Computed values

We ran DFT-r2SCAN on Li₂CeN₂ (P3̄m1, #164) (at 300 kelvin) and found that its cubic forces at classical thermal displacements percent of harmonic is 14, its four phonon percent of heat carrying phonons scattering is 8 and its tunnelling percent of conductivity is 5. We ran DFT-r2SCAN on In5Bi (C2/m) and found that its electrons per atom (filled shells, In 5s) is 1.3, its band centre from the Fermi level (filled shells, In 5s) is -4.83 eV, its electrons per atom (filled shells, In 5p) is 1.7, its band centre from the Fermi level (filled shells, In 5p) is -3.27 eV, its electrons per atom (filled shells, Bi 6s) is 1.7 and its band centre from the Fermi level (filled shells, Bi 6s) is -10.75 eV. When GeI2Br (C2/m) is calculated with r2SCAN+rVV10, the volume is 40.0 Å³ per atom. We ran DFT-r2SCAN on La2Pd4Sb3P (P-4m2) and found that its resistivity times mean free path along worst axis is 53.3 ×10⁻¹⁶ Ω m². We ran r2SCAN+rVV10 on amorphous B37H32C31 at 2.208 g/cm³ (remark: a learned potential made the glass; the glass is under strong stress) and found that its Cahill-Pohl minimum thermal conductivity at 300 K is 2.0 W/(m K), its Cahill-Pohl minimum thermal conductivity at high temperature is 4.3 W/(m K), its longitudinal speed of sound is 12.0 km/s and its transverse speed of sound is 6.72 km/s. When Hf₂NbAl (Cmcm, #63) is calculated with TM, the density of states within about 0.2 eV of the Fermi level is 0.814 states/eV per atom. We ran DFT-HSE06 on NiRhRuO₆ (P3̄1c, #163) and found that its theoretical band gap is 0.75 eV. When a neutral V_Ge center in TaFeGe (Pnma, #62) (under germanium-rich conditions) is calculated with DFT-r2SCAN, the unrelaxed formation energy is 3.10 eV.